Computed values

When BaSrZn (space group P4/nmm) is calculated with r2SCAN+rVV10, the number of 5p electrons per barium atom in filled states is 6.0, the centroid of the occupied Ba 5p PDOS (EF = 0) is -14.26 eV, the number of 3d electrons per zinc atom in filled states is 10 and the centroid of the occupied Zn 3d PDOS (EF = 0) is -7.09 eV.

When Na2LiNiH6 (space group Fm-3m) is calculated with r2SCAN, the volume is 8.9 Å^3/atom.

We ran PBE0 on the vacancy–N complex (V_In–N_O) in monoclinic Ga1 In1 O4 Zn1 (space group #10) (long-range-ordered alloy) (remark: the host may rearrange around v_In(0)) and found that its E_bind (N_O⁰ + V_In⁰ ⇌ (N_O–V_In)⁰, isolated defects minus complex) is 3.17 eV.

When hexagonal Ce1 In1 Pd1 (space group #189) is calculated with r2SCAN, the mass density is 8.54 g/cm³. As measured, it has a density of 8.605 g/cm³ (Fe2P type).